First-principles data

According to r2SCAN meta-GGA, rhombohedral Ba-Sr-Pd compound Ba₂SrPd₂ in R-3m, No. 166 has a volume of the conventional unit cell (hexagonal axes) of 594.6 Å³ and a number of atoms in the cell of 15.
At the DFT (PBEsol) level, trigonal yttrium iron carbide (YFe₂C₆) in P-31m, No. 162 (remark: doubtful: the cell's symmetry or starting geometry may have kept it from a lower structure) shows a conventional cell volume of 108.4 Å³ and a number of atoms in the cell of 9.
According to MACE-MPA-0 (machine-learned potential), tetragonal lanthanum gallium selenide (La₅GaSe₄) in I4/m, No. 87 has a cell volume of 580.4 Å³, a number of formula units Z of 2 and a volume per atom of 29.02 Å³.
According to optB88-vdW, tungsten has a unit cell volume (2 atoms) of 32.32 Å³.
At the DFT (PBEsol) level, tetragonal barium iron cobalt phosphide (BaFeCoP₂) in I-4m2, No. 119 shows a unit-cell volume of 170.7 Å³ and a number of atoms in the cell of 10.
At the r2SCAN meta-GGA level, AcThB2C2 in P-1 shows a volume of the unit cell of 202.1 Å³ and a number of formula units Z of 2.
According to PBE+D3, tetragonal Ce-Co-In compound CeCoIn₅ in P4/mmm, No. 123 has a cell volume (Z = 1) of 156.5 Å³.
At the DFT (PBEsol) level, hexagonal Lu-Pd-In compound LuPdIn in P-62m, No. 189 shows a conventional cell volume of 182.6 Å³ and a number of formula units Z of 3.